Formula & Symmetry & System & Method & Remark & Result & experimental value \\
\hline
Mg2Rh3In & Cmmm & - & DFT (r2SCAN) & - & R(450 nm) 53 %; R(550 nm) 53 %; R(633 nm) 55 %; R(650 nm) 56 % & - \\
InAl7N5P3 & Pm & - & DFT-PBEsol & doubtful: the gap is so narrow that the bands may be crossed or inverted & computed bandgap energy 0.1 eV & - \\
tetragonal silver cadmium iodide (Ag$_{2}$CdI$_{4}$) & I-42m, No. 121 & -1.2% equibiaxial strain in (100) & DFT-PBEsol & - & wavenumber of the lowest-lying optical phonon at the Brillouin zone centre (negative if imaginary) 31.80 cm⁻¹; one-third of the trace of the high-frequency dielectric tensor 5.119; n$_{∞}$ (orientational average) 2.262 & - \\
monoclinic BaCa$_{4}$Se$_{5}$ & C2/m, No. 12 & - & r2SCAN+rVV10 & - & phonon contribution to the Helmholtz free energy (T = 50 K) 25 meV per atom; phonon contribution to the Helmholtz free energy (T = 100 K) 21 meV per atom; phonon contribution to the Helmholtz free energy (T = 200 K) -1 meV per atom; phonon contribution to the Helmholtz free energy (T = 298 K) -34 meV per atom; phonon contribution to the Helmholtz free energy (T = 600 K) -179 meV per atom; phonon contribution to the Helmholtz free energy (T = 1000 K) -431 meV per atom & - \\
TbOBr & R-3m & - & rev-vdW-DF2 & - & ΔH$_{f}$ -2.8 eV/atom & - \\
tetragonal ScZr$_{2}$Rh & P4mm, No. 99 & - & DFT (r2SCAN) & metallic, and in good metals electrons carry most of the heat & Pugh ratio (K/G) 2.43; longitudinal sound velocity 4.89 km s⁻¹; S-wave velocity V$_{S}$ 2.52 km s⁻¹; v$_{m}$ 2.82 km s⁻¹; θ$_{Debye}$ 307 K; minimum lattice thermal conductivity 0.74 W m⁻¹ K⁻¹ & - \\
orthorhombic K$_{2}$Pd$_{3}$Te$_{4}$ & Fmmm, No. 69 & - & r2SCAN+rVV10 & - & electron effective mass for density of states calculations 0.70 m_e; N$_{c}$ at room temperature 1.5e+19 cm^-3; energy separation between the two lowest conduction bands 1.05 eV; valence-band hole effective mass 0.63 m_e; m$_{h}$* (DOS) 0.96 m_e; effective valence band density of states (300 K) 2.4e+19 cm^-3 & - \\
orthorhombic Zr$_{3}$Co$_{4}$Si$_{4}$ & Immm, No. 71 & -1.6% equibiaxial strain in (001) & DFT (r2SCAN) & - & a 3.712 Å; cell parameter along the b axis 6.323 Å; lattice parameter c 12.78 Å; mass density 6.883 g/cm3; average nearest-neighbor distance 2.420 Å; d$_{min}$(Si–first shell) 2.302 Å & - \\
tetragonal zirconium monotelluride (ZrTe) & P4/nmm, No. 129 & -2.4% equibiaxial strain in (001) & vdW-DF3-opt1 & doubtful & E(ε) − E(0) 20.56 meV per atom & - \\
tetragonal Y$_{2}$MgGa$_{9}$ & P4/mmm, No. 123 & - & DFT (r2SCAN) & - & spectral extent of optical hyperbolicity 0.00 eV; average interband ε₂ between 800 and 2500 nm 64 & - \\
orthorhombic Au$_{3}$GaAl & Pmmn, No. 59 & - & DFT (r2SCAN) & - & Au–Al nearest-neighbor distance 2.56 Å; Au–Ga nearest-neighbor distance 2.65 Å & - \\
(NH4)2NaFeF6 & Fm-3m & - & r2SCAN+U & - & F 2p PDOS per atom integrated over occupied states 5.7; DOS-weighted average of E − E$_{VBM}$ over occupied F 2p states -1.92 eV & - \\
C2GeSi9 & P3m1 & - & GFN1-xTB (tight binding) & - & shear modulus (VRH average) 21.43 GPa; VRH-averaged elastic modulus E 59.69 GPa; C$_{11}$ 118.5 GPa; C$_{12}$ 90.74 GPa; C$_{13}$ 52.48 GPa; C$_{33}$ 214.4 GPa & - \\
triclinic MgCo$_{2}$(PO$_{4}$)$_{2}$F$_{2}$ & P-1, No. 2 & - & r2SCAN+U shifted to the HSE06 gap & - & long-wavelength refractive index 1.92; electronic part of the relative permittivity (ε$_{el}$) 3.67; refractive index n (λ = 589 nm) 2.14; double refraction at long wavelengths 0.280; 589 nm birefringence 0.518; energy at which direct absorption first reaches 1 per micrometre 2.44 eV & - \\
tetragonal Li$_{4}$PuO$_{5}$ & I4/m, No. 87 & - & r2SCAN+U & - & energy above the ground-state hull 0.0 meV per atom; mass density 6.00 g/cm3 & density = 5.84 g/cm³ (tetragonal) \\
tetragonal Zr$_{2}$Ru$_{5}$B$_{2}$Sb & P4/mbm, No. 127 & - & DFT (r2SCAN) & - & real part ε$_{1}$ of the complex permittivity for 633 nm light 17; ε″(633 nm) 22 & - \\
orthorhombic Ag$_{2}$ScAsSe$_{4}$ & Imma, No. 74 & - & DFT (r2SCAN) & has imaginary modes & most negative phonon frequency -107 cm⁻¹ & - \\
MgHf$_{2}$Ni$_{2}$ & - & (100) film, ca. 7 Å thick, in the ordered crystal's own setting, outermost Hf sites occupied by Sc & DFT (r2SCAN) & - & DOS within ~0.2 eV of E$_{F}$ 0.704 states/eV per atom & - \\
Mg4SiSn & P4/mmm & - & DFT-PBEsol & - & ΔH$_{f}$ -0.2 eV/atom & - \\
triclinic AlNb$_{3}$O$_{6}$ & P-1, No. 2 & - & DFT (r2SCAN) & - & mass density 4.92 g/cm3; E$_{hull}$ (compound itself excluded from the hull) 155 meV per atom; cohesive energy (E$_{coh}$) 6.60 eV/atom; density of states at the Fermi energy 0.14 per eV per atom & - \\
tetragonal ScHfIr$_{6}$ & P4/mmm, No. 123 & - & DFT (r2SCAN) & - & density of states at the Fermi level 0.99 per eV per atom & - \\
tetragonal Mn$_{2}$FePt & I-4m2, No. 119 & - & DFT (r2SCAN) & - & plasma frequency ω$_{p}$ 4.47 eV; rms electron group velocity at E$_{F}$ 4.48 ×10⁵ m/s; electrical resistivity times electron MFP 12.4 ×10⁻¹⁶ Ω m²; minimum plasma frequency 4.15 eV; max. plasma freq. 5.04 eV; resistivity–mean free path product along the best axis 9.75 ×10⁻¹⁶ Ω m² & - \\
tetragonal magnesium antimonate (MgSb$_{2}$O$_{6}$) & P4$_{2}$/mnm, No. 136 & Mg 2p core level, reference: magnesium, in space group 194 & DFT (r2SCAN) & - & binding energy relative to the valence band maximum 47.75 eV; XPS binding energy shift -1.75 eV; initial-state component of the XPS chemical shift -4.00 eV; relaxation contribution to the binding energy shift 2.25 eV & - \\
tetragonal Ti$_{5}$Te$_{4}$(100) on a cubic ZrO$_{2}$(110) substrate & - & - & r2SCAN+rVV10 & this method failed a lab check: work of separation & work per unit area to separate the interface into two free surfaces 0.75 J/m2 & - \\
cubic LiTiNiAl & F-43m, No. 216 & - & DFT (r2SCAN) & - & energy above the ground-state hull 0.0 meV per atom; cohesive energy (E$_{coh}$) 4.11 eV/atom; mass density 4.55 g/cm3 & - \\
orthorhombic KCaReH$_{9}$ & Pnma, No. 62 & - & DFT (r2SCAN) & - & mean K Bader volume 19.4 Å3; mean Ca Bader volume 13.5 Å3; mean Re Bader volume 13.6 Å3; mean H Bader volume 7.9 Å3 & - \\
rhombohedral Li$_{2}$PtAl$_{2}$ & R-3m, No. 166 & - & DFT (r2SCAN) & - & Li–Li nearest-neighbor distance 2.56 Å; Pt–Al nearest-neighbor distance 2.58 Å & - \\
orthorhombic MgTi$_{5}$Rh$_{6}$ & Immm, No. 71 & - & DFT (r2SCAN) & - & average interband ε₂ between 800 and 2500 nm 28 & - \\
tetragonal CuZn$_{2}$MnSe$_{4}$ & I-42m, No. 121 & evaluated at temperature T = 300 K & DFT (r2SCAN) & - & phonon frequency below which 50% of the heat is carried for a grain size of 100 nm 51 cm⁻¹; phonon frequency below which 90% of the heat is carried for a grain size of 100 nm 107 cm⁻¹ & - \\
orthorhombic WCu$_{6}$Al$_{5}$ & Cmmm, No. 65 & - & SG4 & - & V/N 13 Å^3/atom & - \\
tetragonal TaMo$_{4}$ & I4/m, No. 87 & +3.6% biaxial strain parallel to (001), zero out-of-plane strain & DFT (r2SCAN) & - & DOS within ~0.2 eV of E$_{F}$ 0.478 states/eV per atom; E(ε) − E(0) 73.39 meV per atom; average in-plane stress (σ$_{xx}$ + σ$_{yy}$)/2 (tensile > 0) 18.75 GPa & - \\
monoclinic Fr$_{2}$K$_{3}$H$_{5}$ & C2/m, No. 12 & - & r2SCAN+rVV10 & - & mean Fr Bader volume 46.8 Å3; mean K Bader volume 24.1 Å3; mean H Bader volume 20.0 Å3 & - \\